Computed values

Task: estimate the r²SCAN+rVV10 with HSE06 band edges result for the point defect F_Te in tetragonal BaAgTeF (space group No. 129) (remark: further charges may be stable).
Answer: E_ZPL (electron capture, initial charge +1) 1.67 eV, reorganisation energy λ for electron capture by a centre of charge +1 1.06 eV, mean phonon energy ħω for electron capture at q = +1 6 meV and lower bound on the HR factor for electron capture at charge +1 164.9

Q: What does HSE06 give for rhombohedral Ba₆N₂Te₃ (space group No. 167)?
A: The calculated minimum direct band gap is 2.45 eV, the calculated SOC-corrected band gap is 2.32 eV and the calculated minimum direct band gap with spin-orbit coupling is 2.35 eV.

Task: estimate the r2SCAN result for CaSnO3 (space group Pnma).
Answer: Fröhlich effective mass for holes 3.8 m0 and me* (Fröhlich model) 0.42 m0

Q: What does r2SCAN give for rhombohedral Y₃MnAu₅ (space group No. 148)?
A: The magnetization M is 0.0 Bohr magnetons per atom.

Task: estimate the HSE06 result for cubic Na₃SbSe₄.
Answer: calculated minimum direct band gap 1.93 eV, calculated SOC-corrected band gap 1.87 eV and calculated minimum direct band gap with spin-orbit coupling 1.87 eV

Q: What does rev-vdW-DF2 give for monoclinic PdGeS₂Se (space group No. 12)?
A: The harmonic mean of the directional hole effective masses is 1.252 m0.

Task: estimate the PET-OMat-S (machine-learned potential) result for hexagonal WNi₃ (space group No. 194) (biaxial ε∥ = +1.2%, (112̄0) plane).
Answer: atomic volume 12 Å³/atom

Q: What does r2SCAN give for cubic Fr₂KZnF₆ (space group No. 225)?
A: The real part of the relative permittivity at 633 nm is 3.3 and the imaginary permittivity ε″ at 633 nm is 0.01.

Q: What does r²SCAN+rVV10 give for a film of fcc Ni(100) on tetragonal Ti₅Si₄(001)?
A: The ideal work of separation (W_sep) is 4.39 J m⁻², the shortest interatomic distance across the interface is 2.20 Å and the contact potential difference Φ(Ni) − Φ(Ti₅Si₄) is 0.779 eV.

Q: What does r2SCAN give for Sr2ZnN2 (space group I4/mmm) (at 300 K)?
A: The cubic anharmonic force as a percentage of the harmonic force at classical thermal displacements is 19, the four-phonon share of heat-carrying phonon scattering in per cent is 7 and the coherence contribution to lattice thermal conductivity in percent is 3.

Task: estimate the r²SCAN+U result for FeVO4 (space group I41md).
Answer: largest altermagnetic band splitting 0.62 eV, mean altermagnetic band splitting 0.108 eV and energy of the lowest non-altermagnetic order relative to the lowest altermagnetic order 8.5 meV per magnetic atom

Q: What does r²SCAN+rVV10 give for tetragonal TiIr₄Al₅ (space group No. 123)?
A: The near-Fermi-level density of states (DOS, window half-width ≈ 0.2 eV) is 0.279 states/eV per atom.